Computed values

With HSE06 hybrid DFT, we obtain for KCrZrS4 (Pm) a theoretical smallest direct gap of 1.98 eV.

With HSE06 hybrid DFT, we obtain for Sr3Ce2ZrP6 (C2/m, no. 12) a theoretical smallest direct gap of 1.19 eV and a theoretical electronic band gap E_g with SOC included of 0.72 eV.

With HSE06 hybrid DFT, we obtain for SrCaNp2O8 (P2/c, no. 13) a theoretical smallest direct gap of 3.07 eV.

Calculations on ZnHfN2 (P3m1, no. 156) with HSE06 hybrid DFT yield a theoretical smallest direct gap of 3.69 eV, a volumetric mass density of 9.33 g/cm^3 and an energy relative to the most stable decomposition products of -45 meV per atom.